Calculated properties

Crystal, Method, Atomic volume [Å³/atom]
stannite Cu₂CoGeSe₄, r²SCAN, 21